First-principles data

tetragonal Sb4SeSn5 (space group I4/mmm, no. 139) / r2SCAN+rVV10 / main component Vzz of the EFG tensor at Se: 0.59 ×10²¹ V/m² / asymmetry parameter of the electric field gradient at Se: 0.00
triclinic Pd3Pt8Rh (space group P1, no. 1) / DFT-r2SCAN / main component Vzz of the EFG tensor at Rh: 0.61 ×10²¹ V/m²
Ca2(Cl2)(SO4)2 (space group C2/m) / DFT-r2SCAN / main component Vzz of the EFG tensor at Ca: -1.78 ×10²¹ V/m² / asymmetry parameter of the electric field gradient at Ca: 0.09 / abs(CQ) for Ca: 1.76 MHz / highest ν_NQR(Ca): 0.376 MHz / main component Vzz of the EFG tensor at S: 1.28 ×10²¹ V/m² / asymmetry parameter of the electric field gradient at S: 0.97
monoclinic ordered LiInTe1.5S0.5 (space group C2, no. 5) / r2SCAN+rVV10 / main component Vzz of the EFG tensor at Li: -0.096 ×10²¹ V/m² / asymmetry parameter of the electric field gradient at Li: 0.28 / abs(CQ) for Li: 0.093 MHz / highest ν_NQR(Li): 0.047 MHz / main component Vzz of the EFG tensor at In: -1.52 ×10²¹ V/m² / asymmetry parameter of the electric field gradient at In: 0.23
La3Ag2In2 (space group C2/m) / DFT-r2SCAN / main component Vzz of the EFG tensor at Ag: 15.1 ×10²¹ V/m² / asymmetry parameter of the electric field gradient at Ag: 0.21 / main component Vzz of the EFG tensor at In: 8.60 ×10²¹ V/m² / asymmetry parameter of the electric field gradient at In: 0.35 / abs(CQ) for In: 161 MHz / highest ν_NQR(In): 26.5 MHz
monoclinic AgBaS4V (space group P21/m, no. 11) / r2SCAN+rVV10 / main component Vzz of the EFG tensor at Ag: -8.91 ×10²¹ V/m² / asymmetry parameter of the electric field gradient at Ag: 0.54 / main component Vzz of the EFG tensor at Ba: -5.62 ×10²¹ V/m² / asymmetry parameter of the electric field gradient at Ba: 0.18 / abs(CQ) for Ba: 32.1 MHz / highest ν_NQR(Ba): 16.1 MHz
cubic AgCr4MnS8 (space group F-43m, no. 216) / DFT-r2SCAN / main component Vzz of the EFG tensor at Ag: 0.00 ×10²¹ V/m² / main component Vzz of the EFG tensor at Mn: 0.00 ×10²¹ V/m² / main component Vzz of the EFG tensor at Cr: -1.03 ×10²¹ V/m² / asymmetry parameter of the electric field gradient at Cr: 0.00 / abs(CQ) for Cr: 3.74 MHz / highest ν_NQR(Cr): 1.87 MHz
tetragonal At3Na7O2 (space group I4/mmm, no. 139) / DFT-r2SCAN / main component Vzz of the EFG tensor at O: -0.33 ×10²¹ V/m² / asymmetry parameter of the electric field gradient at O: 0.00 / abs(CQ) for O: 0.207 MHz / highest ν_NQR(O): 0.062 MHz
cubic europium stannate (space group Fd-3m, no. 227) / DFT-r2SCAN / main component Vzz of the EFG tensor at Sn: 8.22 ×10²¹ V/m² / asymmetry parameter of the electric field gradient at Sn: 0.00
orthorhombic CaIn4Mg (space group Immm, no. 71) / DFT-r2SCAN / main component Vzz of the EFG tensor at Ca: 0.79 ×10²¹ V/m² / asymmetry parameter of the electric field gradient at Ca: 0.50 / abs(CQ) for Ca: 0.783 MHz / highest ν_NQR(Ca): 0.163 MHz / main component Vzz of the EFG tensor at Mg: 1.03 ×10²¹ V/m² / asymmetry parameter of the electric field gradient at Mg: 0.85
orthorhombic GdO7SbY2 (space group Cmcm, no. 63) / DFT-r2SCAN / main component Vzz of the EFG tensor at Gd: -21.1 ×10²¹ V/m² / asymmetry parameter of the electric field gradient at Gd: 0.97 / abs(CQ) for Gd: 649 MHz / highest ν_NQR(Gd): 372 MHz / main component Vzz of the EFG tensor at Y: -8.52 ×10²¹ V/m² / asymmetry parameter of the electric field gradient at Y: 0.72
KAgCoCl5 (space group C2/c) / r2SCAN+U+rVV10 / main component Vzz of the EFG tensor at K: 1.35 ×10²¹ V/m² / asymmetry parameter of the electric field gradient at K: 0.07 / abs(CQ) for K: 1.97 MHz / highest ν_NQR(K): 0.985 MHz / main component Vzz of the EFG tensor at Ag: -7.41 ×10²¹ V/m² / asymmetry parameter of the electric field gradient at Ag: 0.51
orthorhombic S4Sr2V (space group Pnn2, no. 34) / r2SCAN+rVV10 / main component Vzz of the EFG tensor at V: 6.64 ×10²¹ V/m² / asymmetry parameter of the electric field gradient at V: 0.25 / abs(CQ) for V: 8.35 MHz / highest ν_NQR(V): 1.78 MHz
monoclinic Ge2RhZn2 (space group C2/m, no. 12) / DFT-r2SCAN / main component Vzz of the EFG tensor at Rh: 5.52 ×10²¹ V/m² / asymmetry parameter of the electric field gradient at Rh: 0.36
tetragonal La2MgPt4Sn3 (space group P-4m2, no. 115) / DFT-r2SCAN / main component Vzz of the EFG tensor at La: 3.10 ×10²¹ V/m² / asymmetry parameter of the electric field gradient at La: 0.90 / abs(CQ) for La: 15.4 MHz / highest ν_NQR(La): 3.02 MHz / main component Vzz of the EFG tensor at Mg: 1.01 ×10²¹ V/m² / asymmetry parameter of the electric field gradient at Mg: 0.00
Rb2CdH4 (space group Pnma) / DFT-r2SCAN / main component Vzz of the EFG tensor at Cd: 2.00 ×10²¹ V/m² / asymmetry parameter of the electric field gradient at Cd: 0.31